DFT results

HSE06 run on YCuTe2 in P3m1 finished: calculated Eg (direct) = 2.19 eV, mass per unit volume = 5.93 g/cc, signed distance to the hull of all other phases (positive above) = 19 meV/atom
r2SCAN run on Sr2LuNbO6 in P21/c finished: calculated Eg (direct) = 3.63 eV
r2SCAN run on rhombohedral Ba₂NiIrO₆ in R3̄m, no. 166 finished: calculated Eg (direct) = 0.64 eV
HSE06 run on tetragonal BaFe₂Se₄ in I4/m, no. 87 finished: calculated Eg (direct) = 2.25 eV